wurtzite-derived orthorhombic ZnSnN<sub>2</sub> (space group Pna2<sub>1</sub>) by Boltzmann equation in r²SCAN -> ratio of coherence conductivity κ<sub>c</sub> to total lattice thermal conductivity κ<sub>L</sub> at 300 K (BTE with the r2SCAN functional) 0.49 %, r2SCAN Boltzmann-transport lattice thermal conductivity anisotropy (highest/lowest direction) at 300 K 1.06, lattice thermal conductivity along the least conductive direction at 300 K (BTE, r2SCAN) 44.19 W/mK, average phonon linewidth-to-frequency ratio at 300 K from the Boltzmann transport equation with r2SCAN 0.41 %, average κ<sub>L</sub> (r2SCAN, 300 K) 45.4 W/mK